DFT results

- InAlN$_{2}$ [I$\bar{4}$2d, no. 122], nitrogen on the indium site (N$_{In}$): hybrid DFT (HSE06) transition level above valence band (+2/+1) 0.53 eV, transition level below conduction band (+2/+1) 2.01 eV, transition level above valence band (+1/0) 1.29 eV, transition level below conduction band (+1/0) 1.24 eV, transition level above valence band (0/-1) 2.20 eV, transition level below conduction band (0/-1) 0.34 eV
- ScCo2Ga4 [R-3m]: rVV10 (remark: doubtful: it includes the strain energy of another functional's geometry) formation energy -0.32 eV per atom
- NaSrRuO4 [I4mm]: DFT (r2SCAN) calculated least direct gap 0.69 eV
- Sr$_{3}$Fe$_{2}$TeO$_{9}$ [P$\bar{3}$c1, no. 165]: r2SCAN+U density 5.78 g/cm³
- AuPbSb [P6$_{3}$mc, no. 186]: r2SCAN+rVV10 states at Fermi level with spin-orbit coupling 0.26 per eV per atom
- C$_{15}$H$_{12}$Ag$_{2}$N$_{4}$O$_{6}$S [P$\bar{1}$, no. 2]: r2SCAN+rVV10 hole mass (along [110]) 3.0 m_e
- ScRu2Sn2 [Pmmn]: DFT (r2SCAN) resistivity times mean free path along worst axis 25.4 ×10⁻¹⁶ Ω m²
- 2H-WTe$_{2}$: r2SCAN+rVV10 electron density of states mass 1.5 m_e, effective density of conduction states at 300 K 4.8e+19 per cm³, distance to the next conduction band 0.53 eV, hole mass 0.69 m_e, hole density of states mass 1.2 m_e, effective density of valence states at 300 K 3.3e+19 per cm³
- NaScP$_{2}$S$_{6}$ [Fdd2, no. 43], hafnium substitutional on scandium (Hf$_{Sc}$), substituted fraction x = 1/4: DFT-PBEsol net spin moment of the cell 1 μB, largest spin moment on one atom 0.280 μB
- Cs$_{4}$ThMo$_{4}$O$_{16}$ [P2/c, no. 13]: DFT (r2SCAN) electrons per atom (filled shells, Mo 4d) 3.4, band centre from the valence band top (filled shells, Mo 4d) -3.30 eV, electrons per atom (filled shells, O 2p) 4.8, band centre from the valence band top (filled shells, O 2p) -1.66 eV
- FeSbO$_{2}$ [R$\bar{3}$m, no. 166]: r2SCAN+U calculated band gap with spin-orbit coupling 0.00 eV
- RbGaCr$_{2}$O$_{8}$ [C2/m, no. 12], magnesium substitutional on gallium (Mg$_{Ga}$): r2SCAN with HSE06 band edges transition level above valence band (0/-1) 1.08 eV, transition level below conduction band (0/-1) 2.69 eV
- SrNiCo2F8 [P2/m]: r2SCAN+U elastic constant (C46) 13.9 GPa
- Mg$_{2}$Ni$_{3}$Sb [R$\bar{3}$m, no. 166]: DFT (r2SCAN) mean Bader basin volume (Mg) 6.0 Å³, mean Bader basin volume (Ni) 17.8 Å³, mean Bader basin volume (Sb) 24.1 Å³
- Pd in place of Mo at the interface of MoSi2(110) on Si(001), 1.12×10¹⁴ per cm²: DFT (r2SCAN) (remark: another sort of site lies lower; a nearly equal site gives another shift; an idealized interface; this method failed its lab check) segregation energy (from the interior of MoSi2) -1.40 eV, shift of the electron barrier (doped less clean) 0.04 eV
- Zn$_{2}$Cd$_{4}$SeTe$_{5}$ [P3m1, no. 156]: BEEF-vdW volume 33.7 Å³ per atom
- CaPdAl [Imma, no. 74]: DFT (r2SCAN) mean Bader charge (Ca) 1.32 e, mean Bader charge (Pd) -1.63 e, mean Bader charge (Al) 0.31 e
- Ba4Ge3O10 [I4/mmm]: DFT-PBEsol calculated smallest direct gap 0.830 eV
- SrAg$_{2}$SiSTe$_{3}$ [Cm, no. 8]: MACE-MPA-0 (machine-learned potential) bulk modulus 32 GPa
- MgMn$_{2}$N$_{2}$ [P4$_{2}$/nmc, no. 137]: DFT (r2SCAN) shear modulus 45 GPa, Young's modulus 120 GPa
- beta′-AuZn: DFT (r2SCAN) highest phonon frequency 170 cm-1, mean phonon frequency 97 cm-1, Debye temperature of the mean phonon frequency 187 K, widest phonon gap 22 cm-1, zero point energy 18.1 meV/atom, isochoric specific heat at 298 K 0.186 J/(g K)
- CrMnAl$_{2}$, (110)-oriented film, slab thickness of about 10 Å: DFT (r2SCAN) density of states within about 0.2 eV of the Fermi level 0.629 states/eV per atom
- Ba3Mn2S7 [I4/mmm]: DFT (r2SCAN) vibrational free energy (50 K) 27 meV/atom, vibrational free energy (100 K) 22 meV/atom, vibrational free energy (200 K) 0.0 meV/atom, vibrational free energy (298 K) -33 meV/atom, vibrational free energy (600 K) -178 meV/atom, vibrational free energy (1000 K) -430 meV/atom
- Mn$_{7}$ZnN$_{2}$ [P4/mmm, no. 123]: DFT (r2SCAN) states at the Fermi level per eV per atom of its element (Mn 3d) 0.28, states at the Fermi level per eV per atom of its element (Zn 3d) 0.004, states at the Fermi level per eV per atom of its element (N 2p) 0.026
- Ca$_{2}$ZrO$_{4}$ [Pbam, no. 55], hydrogen in an interstitial position (H$_{i}$): hybrid DFT (HSE06) transition level above valence band (+1/-1) 3.64 eV, transition level below conduction band (+1/-1) 1.83 eV
- Sc$_{2}$TiRh$_{5}$B$_{2}$ [P4/mbm, no. 127]: DFT (r2SCAN) resistivity times mean free path along worst axis 159 ×10⁻¹⁶ Ω m²
- Mn$_{2}$CoAl [P4mm, no. 99]: DFT (r2SCAN) log moment slope with log volume 1.20
- GeTiTe$_{3}$, neutral tellurium vacancy (V$_{Te}$) in a sheet, 30-atom supercell: DFT (r2SCAN) height between the outermost atoms 3.780 Å, mean outward shift of the defect site's first shell of neighbours 0.066 Å, largest shift of a host atom 0.688 Å
- Bi$_{2}$WO$_{6}$ [Pca2$_{1}$, no. 29], at T = 300 K: DFT (r2SCAN) cubic forces at classical thermal displacements percent of harmonic 14, four phonon percent of heat carrying phonons scattering 12, tunnelling percent of conductivity 29
- CaLaNi$_{4}$ [F$\bar{4}$3m, no. 216]: DFT (r2SCAN) bulk modulus 104 GPa
- Hf4ZrS6Se4 [P3m1]: DFT (r2SCAN) hole mass (harmonic mean over directions) 0.340 m_e
- K$_{2}$Li$_{2}$HfSe$_{4}$ [C2/m, no. 12]: MGGAC (remark: doubtful) hole mass (harmonic mean over directions) 0.695 m_e